compound  symmetry  theory  remark  result
InAlP2  P3m1  PET-MAD-S 1.6 (machine-learned potential)  -  volume of the unit cell 92.15 Å³; number of formula units Z 1
Pd2NiF8  C2/m  MACE-MPA-0 (machine-learned potential)  not the ground state  volume of the unit cell 289.0 Å³; number of atoms in the cell 22
Sc3S4  Cmmm  LDA  -  volume of the unit cell (Z = 2) 259.5 Å³
ZrMoC2  P-6m2  PW91  -  volume of the unit cell 45.94 Å³; number of atoms in the cell 4
VWRhPt  Pmmm  PBEsol  -  volume of the unit cell (Z = 1) 56.35 Å³
MnSO4  Cmcm  BLYP  -  volume of the unit cell 313.4 Å³; number of atoms in the cell 24; volume per atom 13.06 Å³
SrCaMgPAs  Cmc2_1  PBEsol  -  volume of the unit cell 504.9 Å³; number of formula units Z 4; volume per atom 25.24 Å³
Mg2(CO3)F2  C2/c  r2SCAN+U  -  volume of the unit cell (Z = 4) 315.2 Å³; volume per atom 9.850 Å³
Cd2SeTe  P3m1  bond-order (force field)  -  volume of the unit cell 122.7 Å³; number of atoms in the cell 4; volume per atom 30.67 Å³
CuNb3O8  P2_1/c  rVV10  -  volume of the unit cell 575.0 Å³; number of formula units Z 4
HfCu3S4  P-43m  PET-MAD-S 1.6 (machine-learned potential)  -  volume of the unit cell (8 atoms) 169.4 Å³
HfZr2NbTe8  P2/m  rVV10  -  volume of the unit cell 363.8 Å³; number of formula units Z 1